Simulation summary

Within r²SCAN+rVV10, Cs3TlSe3 (space group C2/m) is found to have an electron effective mass of 0.39 m_e. Nb₃I₇Br (space group Cm) was studied in r²SCAN+rVV10, where its electron effective mass equals 4.60 m_e. Within DFT (r2SCAN), NaBaIrH6 (space group F-43m) is found to have an electron effective mass of 0.66 m_e. Mn₂Mg₁₁O₁₃ (space group Immm) was studied in r²SCAN+U, where its electron effective mass equals 0.39 m_e. C₇H₈S (space group P2₁) (at a pressure of 6 GPa) was studied in DFT (LDA) (remark: doubtful), where its electron effective mass equals 1.68 m_e. Within WC, GaPO₂S₂ (space group P1) is found to have an electron effective mass of 1.00 m_e. Within r²SCAN+U, TiKCs₂F₆ (space group Immm) is found to have an electron effective mass of 21.00 m_e. Fe2O2(TeO3) (space group P21/c) was studied in r²SCAN+U, where its electron effective mass equals 8.40 m_e.